Task: estimate the DFT-r2SCAN result for copper(I) bromide (Fm-3m).
Answer: lattice parameter along the a axis 5.350 angstrom, density 6.221 g/cm^3, average nearest-neighbor distance 2.675 angstrom and mean Cu–neighbor distance (6 nearest neighbors) 2.675 angstrom
Experiment gives CuBr (F-43m) a density of 5 g/cm³.

Task: estimate the DFT-PBE result for Co2Fe3MnSi2 (P-4m2).
Answer: largest site-resolved magnetic moment 2.64 Bohr magnetons, saturation magnetic polarisation Js 1.19 T, magnitude of the spin polarisation of the Fermi-level density of states 94 % and energy gain of the FM state over the most stable alternative spin configuration 94 meV per magnetic atom

Q: What does r2SCAN+U give for KCeF4 (I41/amd) (remark: the magnetic order is undecided)?
A: The largest site-resolved magnetic moment is 0.95 Bohr magnetons, the saturation magnetic polarisation Js is 0.12 T and the energy gain of the FM state over the most stable alternative spin configuration is 0.0 meV per magnetic atom.

Task: estimate the revPBE+D3(BJ) result for a 2D slab of indium monosulfide (bilayer, parallel stacking, S over S).
Answer: bilayer E_bind per unit area 0.267 J/m²